Simulation summary

Q: What does r²SCAN+rVV10 give for In3TeI (space group Cmcm, orthorhombic)?
A: The magnetic moment is 0.00 μB/formula unit.

Task: estimate the r2SCAN meta-GGA result for SrMgSn2O6 (space group P42/nmc).
Answer: magnetic moment 0.00 μB/formula unit

Q: What does r2SCAN meta-GGA give for Ba2YBiO6 (space group C2/m, monoclinic)?
A: The magnetic moment is 0.00 μB/formula unit.

Q: What does HSE06 hybrid DFT give for LiCrSe2 (space group R3m) (remark: another spin order may be lower)?
A: The magnetic moment is 3.0 μB/formula unit.

Q: What does r2SCAN meta-GGA give for Ti4O5 (space group I4/m, tetragonal)?
A: The magnetic moment is 0.00 μB/formula unit.

Q: What does SCAN give for PdNi3 (space group Pmmm, orthorhombic) (remark: another spin order may be lower)?
A: The magnetic moment is 2.69 μB/formula unit.

Task: estimate the r²SCAN+rVV10 result for Ba3Ti2O6Br (space group P4/nmm).
Answer: magnetic moment 0.89 μB/formula unit

Task: estimate the DFT (PBE) result for K3Au3Bi2 (space group R-3m, rhombohedral).
Answer: magnetic moment 0.00 μB/formula unit

Task: estimate the r2SCAN meta-GGA result for K3CrO4 (space group I-42m, tetragonal).
Answer: magnetic moment 0.00 μB/formula unit

Task: estimate the DFT (PBE) result for TaCo2P (space group I41/amd).
Answer: magnetic moment 0.00 μB/formula unit

Task: estimate the r2SCAN meta-GGA result for LuNi2O4 (space group C2/m, monoclinic) (remark: another spin order may be lower).
Answer: magnetic moment 3.75 μB/formula unit

Task: estimate the r2SCAN meta-GGA result for Ag3Pd5O12 (space group Immm, orthorhombic).
Answer: magnetic moment 0.83 μB/formula unit

Q: What does r2SCAN meta-GGA give for Ba2In (space group Pnma, orthorhombic) (remark: the magnetic order is undecided)?
A: The magnetic moment is 0.50 μB/formula unit.

Task: estimate the r2SCAN meta-GGA result for spinel CdFe2O4 (space group Fd-3m).
Answer: magnetic moment 0.00 μB/formula unit

Task: estimate the r²SCAN+rVV10 result for cubic perovskite CsPbI3.
Answer: magnetic moment 0.00 μB/formula unit

Task: estimate the DFT (PBEsol) result for Cr4FeCoB4 (space group P4/m, tetragonal) (remark: another spin order may be lower).
Answer: magnetic moment 2.33 μB/formula unit

Q: What does r2SCAN meta-GGA give for BaMg4Pd2 (space group P42/mnm, tetragonal)?
A: The magnetic moment is 0.00 μB/formula unit.

Q: What does r²SCAN+rVV10 give for Ga4TeSe3 (space group P63mc, hexagonal)?
A: The magnetic moment is 0.00 μB/formula unit.

Q: What does r2SCAN meta-GGA give for Hf2C (space group P-3m1, trigonal)?
A: The magnetic moment is 0.00 μB/formula unit.

Q: What does r2SCAN meta-GGA give for VNi12As3 (space group P4/mmm, tetragonal)?
A: The magnetic moment is 3.35 μB/formula unit.

Task: estimate the rev-vdW-DF2 result for Ti2CdH2 (space group I4/mmm, tetragonal).
Answer: magnetic moment 0.00 μB/formula unit

Q: What does r2SCAN meta-GGA give for V3W13SnSb (space group I4mm, tetragonal)?
A: The magnetic moment is 0.00 μB/formula unit.

Q: What does r²SCAN+rVV10 give for Mg2VS3 (space group P-3m1, trigonal)?
A: The magnetic moment is 1.00 μB/formula unit.

Task: estimate the HSEsol result for Ca4Al3CoO10 (space group C2, monoclinic) (remark: another spin order may be lower).
Answer: magnetic moment 2.00 μB/formula unit